Task: estimate the r²SCAN result for Lu2Si2O7 [No. 96] (at 600 kelvin).
Answer: median MFP of heat-carrying phonons 27 nm, median group velocity of heat-carrying phonons 2.8 km s⁻¹ and median phonon lifetime (heat-carrying modes) 8.6 ps

Q: What does SevenNet-0 (machine-learned potential) give for Fe3PdPtNi7 [No. 47] (remark: without LO-TO splitting)?
A: The highest phonon wavenumber at q = 0 (without LO–TO splitting) is 270 cm-1.

Q: What does r2SCAN with HSE06 band edges give for Zn-site Li in SrZn2As2 [No. 164] (growth conditions giving the lowest defect formation energy)?
A: The midgap formation energy is -0.47 eV.

Task: estimate the r²SCAN result for MoNi6Pd [No. 123].
Answer: ⟨V_Bader⟩(Mo) 12.6 Å³, ⟨V_Bader⟩(Ni) 10.9 Å³ and ⟨V_Bader⟩(Pd) 14.9 Å³

Q: What does r²SCAN give for Ca2Rh3PtSn4 [No. 115]?
A: The formation energy from the elements is -0.7 eV/atom.

Q: What does HSE give for RbDyMgSe3 [Cmcm] (remark: 4f levels left out)?
A: The calculated minimum direct band gap is 3.38 eV.

Task: estimate the r²SCAN result for SrMg3Rh2 [No. 191].
Answer: Re(ε) at 633 nm -2.4 and dielectric loss factor ε″ at 633 nm wavelength 14

Task: estimate the r²SCAN result for ScZnIn2 [No. 40].
Answer: Im ε_inter at ħω = 0.5 eV 50, Im ε_inter at ħω = 0.75 eV 43, Im ε_inter at ħω = 1 eV 56, Im ε_inter at ħω = 1.25 eV 50, Im ε_inter at ħω = 1.5 eV 39 and Im ε_inter at ħω = 2 eV 29

Q: What does GGA-PBEsol give for Ta2NbSi [No. 40]?
A: The DOS near EF (about ±0.2 eV) is 1.103 states/eV per atom.

Task: estimate the HSE result for an Au interstitial defect in melt-quenched amorphous O-Al (40 at.% Al, balance O) (remark: this method missed its lab check; a learned potential made the glass; only 3 of 6 sites gave a value).
Answer: σ of the vertical level E − EV over sites, q = +1 → 0 0.29 eV

Q: What does r2SCAN+rVV10 give for CsPtUSe3 [Cmcm]?
A: The Cs-site Vzz is 7.26 ×10²¹ V/m², the asymmetry parameter of the electric field gradient at Cs is 0.34, the abs(CQ) for Cs is 0.602 MHz and the highest Cs NQR frequency is 0.128 MHz.

Q: What does r2SCAN+rVV10 give for RbNbBr3Cl3 [No. 160]?
A: The mn* parallel to the (001) plane is 1.8 m_0 and the effective electron mass in the c direction is 1.7 m_0.

Task: estimate the r²SCAN result for RhSb [Pnma].
Answer: unscreened free-electron (Drude) plasma energy 3.58 eV, smallest principal Drude plasma energy ħω_p 3.37 eV, lowest plasmon energy ħω_pl 19.89 eV, solar energy absorption of an opaque layer 50 %, daylight transmission at 10 nm thickness 25 % and hyperbolic window width 0.00 eV

Task: estimate the r2SCAN+U shifted to the HSE06 gap result for RbFeSbF6 [No. 1].
Answer: absorption threshold for vertical transitions at α = 1 μm⁻¹ 4.23 eV, calculated absorption edge offset above Eg 0.17 eV, absorption threshold for vertical transitions at α = 10 μm⁻¹ 5.76 eV, α at 589 nm (direct transitions only) 0.00 per μm and ideal PCE at 0.5 μm absorber thickness (direct transitions only) 0.0 %

Task: estimate the r²SCAN result for SrLa3Au4 [No. 123].
Answer: (ρλ)_max (worst transport axis) 12.8 ×10⁻¹⁶ Ω m²

Task: estimate the r2SCAN+rVV10 result for Sr3Sc2Bi4 [No. 12].
Answer: wavelength of the dip in R(λ) 420 nm and dip reflectivity R_dip 34 %

Q: What does vdW-DF-cx give for FeCoS2 [No. 115]?
A: The atomic volume is 15 Å³/atom.

Q: What does r2SCAN+U give for NaCuPtO4 [No. 12]?
A: The E_hull is 24 meV per atom, the mass density is 6.77 g/cm^3 and the heat of formation with spin-orbit effects included is -1.000 eV/atom.

Q: What does HSE give for K2CdGeSe3S [No. 36]?
A: The mass density is 4.001 g/cm^3, the mean NN distance is 2.602 Å, the lattice parameter a is 11.33 Å, the lattice parameter b is 11.44 Å and the lattice parameter c is 6.812 Å.

Q: What does r2SCAN shifted to the HSE06 gap give for AgPdF6 [No. 2]?
A: The calculated absorption edge offset above Eg is 0.19 eV, the absorption threshold for vertical transitions at α = 10 μm⁻¹ is 2.65 eV, the α at 589 nm (direct transitions only) is 0.56 per μm and the ideal PCE at 0.5 μm absorber thickness (direct transitions only) is 18.3 %.

Task: estimate the GGA-PBEsol result for Y2SnC [No. 194] (-3.6% strain along the [11-20] axis, no transverse cell relaxation).
Answer: DOS near EF (about ±0.2 eV) 0.402 states/eV per atom, total energy per atom referenced to zero strain 15.07 meV per atom and σ_uniaxial (tensile > 0) -6.199 GPa

Task: estimate the r2SCAN with HSE06 band edges result for N on O's site in tetragonal SrSnO3 [I4/mcm] (site 4a at 0 0 0.25).
Answer: unpaired electron count at charge +3 2, unpaired electron count at charge +2 1, unpaired electron count at charge +1 2, unpaired electron count at charge 0 1 and unpaired electron count at charge -1 0.00

Q: What does RPA+ on r2SCAN's orbitals give for migration of the He interstitial in bulk 2H-MoS2 (q=0) (remark: this method missed its lab check)?
A: The migration barrier in the (0 0 1) plane is 0.92 eV.

Task: estimate the r2SCAN+rVV10 result for Tl2PbI2Br2 [No. 139].
Answer: energy separation between the two highest valence bands 0.79 eV

Task: estimate the r2SCAN with HSE06 band edges result for Mg vacancy in Mg2SiO4 [Cmc21] (site 4a at 0 0.36 0.17, in the growth that favours it most).
Answer: formation energy at the VBM for charge state +2 1.79 eV, formation energy at the VBM for charge state -1 3.95 eV and formation energy at the VBM for charge state -2 5.97 eV

Q: What does r2SCAN+rVV10 give for TlAgZrTeSeS [No. 11]?
A: The CIELAB lightness is 70, the a* coordinate in CIELAB color space is -3, the CIELAB b* is 3 and the C*ab is 5.

Task: estimate the HSE06+SOC result for conduction-band electrons in Sr4Cu2O7 [No. 14].
Answer: thermopower S with 1e+18 carriers/cm³ at 900 K -762 uV/K, thermopower S with 1e+19 carriers/cm³ at 900 K -564 uV/K, thermopower S with 1e+20 carriers/cm³ at 900 K -365 uV/K and thermopower S with 1e+21 carriers/cm³ at 900 K -164 uV/K

Q: What does r2SCAN+rVV10 give for PtP2O6F2 [No. 147]?
A: The 1D u_rms(Pt) at 298 K is 0.071 Å, the 1D u_rms(P) at 298 K is 0.077 Å, the 1D u_rms(O) at 298 K is 0.100 Å and the 1D u_rms(F) at 298 K is 0.115 Å.

Q: What does r2SCAN+rVV10 with HSE06 band edges give for LiF(100) [Fm-3m] on Si3N4(10-10) [P6_3/m]?
A: The valence band lineup (LiF measured from Si3N4) is -4.95 eV and the conduction band lineup (LiF measured from Si3N4) is 1.11 eV.

Task: estimate the r²SCAN result for CsCuHgF6 [No. 74].
Answer: me* 3.10 m_0

Q: What does RPA@r2SCAN give for YHfN2 [No. 166] (remark: doubtful: it includes the strain energy of another functional's geometry)?
A: The formation energy from the elements is -1.9 eV/atom.

Q: What does r2SCAN+rVV10 with HSE06 band edges give for the single-layer SnSe/Rh(100) interface (remark: the sheet didn't stay whole; this method failed a lab check: a barrier's change between two contacts, against spectra)?
A: The n-type barrier height is 0.386 eV and the p-type barrier height is 1.159 eV.